Computed values

Calculations on p-type transport in Rb3OBr in Pm-3m with r2SCAN + SOC (remark: The undoped crystal's own electrons and holes change the coefficient by 10 μV/K or more up to 10¹⁸ per cm³ at 600 K and up to 10¹⁹ at 900 K, and the second set's often at heavier doping and lower temperature too. Those values, of which some even have their sign reversed, hang on the gap, and on giving electrons and holes the same relaxation time. r2SCAN usually makes a gap too narrow. HSE06 gives these bands a gap of 1.61 eV) yield a highest power factor over relaxation time (300 K) of 46 ×10¹⁰ W/(m K² s), a highest power factor over relaxation time (600 K) of 89 ×10¹⁰ W/(m K² s) and a highest power factor over relaxation time (900 K) of 110 ×10¹⁰ W/(m K² s).
Calculations on TaV3Se8 in R-3m with r2SCAN+rVV10 yield a plasma frequency of 1.55 eV, a rms Fermi velocity of 2.31 ×10⁵ m/s, a resistivity times mean free path of 52.1 ×10⁻¹⁶ Ω m², a lowest plasma frequency of 0.60 eV, a highest plasma frequency of 1.85 eV and a resistivity times mean free path along best axis of 37.4 ×10⁻¹⁶ Ω m².
With r2SCAN+rVV10, we obtain for LiInPaCl6 in P-31c a calculated least direct gap of 1.31 eV and a calculated band gap with spin-orbit coupling of 1.02 eV.
Calculations on InNb3O6 in P6322 with r2SCAN yield a volume of 12.4 Å³/atom.
Calculations on the (113) surface of BiMnVO5 in P-1 (ending in Bi0.5O (out of BiMnVO5) over half a plane of BiMnVO5, Bi0.5MnVO4 (out of BiMnVO5) and BiMnVO5, from the bulk band edges) with r2SCAN+U yield a surface electron affinity of 3.52 eV.
With r2SCAN, we obtain for Cu2InAlSe2S2 in C2 (remark: without LO-TO splitting) a highest zone-center phonon of 410 cm-1.
With r2SCAN+rVV10, we obtain for Ba3TeO4Br2 in Amm2 an electron mass (along a) of 0.82 m_e, an electron mass (along c) of 1.9 m_e and an electron mass (along b) of 2.8 m_e.
With r2SCAN, we obtain for La3Ni2Cu2Si4 in Immm (remark: metallic, and in good metals electrons carry most of the heat) a bulk over shear modulus of 1.89, a longitudinal sound speed of 5.34 km/s, a transverse sound speed of 2.97 km/s, a mean sound speed of 3.31 km/s, a Debye temperature of 370 K and a minimum lattice thermal conductivity of 0.88 W/(m K).
Calculations on LiNi3O4 in C2/m with r2SCAN+U yield a density of 5.81 g/cm³ and an energy above competing phases of 7 meV/atom.
Calculations on Cu3O4 in Fm-3m (double counting: following, bands: pbesol, kelvin: 600) with PBEsol+DMFT at 600 K yield a magnetic ions' share of the states at the poorer edge of the gap by DMFT, taken as 0 if there is no gap or a wide band sets it of 0.00 %.
Calculations on ScOsGe in P-62m with r2SCAN yield a states at the Fermi level per eV per atom of its element (Sc 3d) of 0.22, a states at the Fermi level per eV per atom of its element (Os 5d) of 0.36, a states at the Fermi level per eV per atom of its element (Ge 4s) of 0.011 and a states at the Fermi level per eV per atom of its element (Ge 4p) of 0.11.
Calculations on LaBiIn2Te4 in P2/m with HSE06 yield a calculated band gap with spin-orbit coupling of 0.00 eV.